formula & symmetry & functional & lowest plasma frequency of any direction [eV] & highest plasma frequency of any direction [eV] & root-mean-square Fermi velocity [10⁵ m/s] & resistivity times mean free path [10⁻¹⁶ Ω m²] & resistivity times mean free path, along the best axis [10⁻¹⁶ Ω m²] & resistivity times mean free path, along the worst axis [10⁻¹⁶ Ω m²] \\
\hline
TiP-type ZrAs & - & r2SCAN & 2.33 & 3.22 & 4.43 & 27.2 & 23.7 & 38.5 \\
YNaSi$_{2}$ & Amm2, no. 38 & r2SCAN & 1.61 & 2.37 & 4.26 & 60.6 & 42.1 & 81.8 \\